Computed values

[r²SCAN] Sc5GeTe5 (C2/m): formation energy = -1.34 eV per atom